DFT results

* AcRhSiN (P4/nmm): r²SCAN maximum ρλ over the transport axes 21.4 ×10⁻¹⁶ Ω m²
* orthorhombic LaSb2O (Pmn21): r2SCAN, for the best-conducting or the mean polarisation (remark: above a zero of ε1 at 0.19 eV that is too damped to count) lowest plasmon energy (best-conducting or mean polarization) 13.60 eV